Simulation summary

Compound & Space group & Case & Method & Result \\
\hline
sillenite-type Bi$_{12}$SiO$_{20}$ & - & - & DFT (r2SCAN) & static permittivity that screens a point charge 42.9 \\
cubic Co4 Cu1 S8 & No. 216 & - & DFT (r2SCAN) & shear modulus 28.4 GPa; Young's modulus 76.7 GPa; Poisson ratio 0.35; density 4.49 g/cm³; hydrostatic bulk modulus 85.7 GPa; universal anisotropy index 0.16 \\
tetragonal Br4 Ge1 & No. 121 & at 6 GPa & HSE06+D3 & change in volume -33.24 % \\
monoclinic Ca1 Ga1 O5 Sb1 & No. 15 & electrons in the conduction band & r2SCAN + SOC & Seebeck coefficient at 300 K (doping 1e+18 per cm³) -362 μV/K; Seebeck coefficient at 300 K (doping 1e+19 per cm³) -176 μV/K; Seebeck coefficient at 300 K (doping 1e+20 per cm³) -51 μV/K \\